Computed values

When SeS₂ (space group No. 5) is calculated with r2SCAN+rVV10 and r2SCAN, the peak center of the strongest Raman line is 387 cm⁻¹, the strongest Raman peak area as % of total spectral area is 49, the scattering efficiency of the most intense Raman band is 7400 ×10⁻⁹ per cm per sr, the total Raman efficiency S_tot is 15000 ×10⁻⁹ per cm per sr and the average electronic dielectric constant is 5.95. We ran r2SCAN on Ba5Si2N6 (space group P212121) and found that its peak center of the strongest Raman line is 788 cm⁻¹, its strongest Raman peak area as % of total spectral area is 9, its scattering efficiency of the most intense Raman band is 220 ×10⁻⁹ per cm per sr, its total Raman efficiency S_tot is 2400 ×10⁻⁹ per cm per sr and its average electronic dielectric constant is 5.96.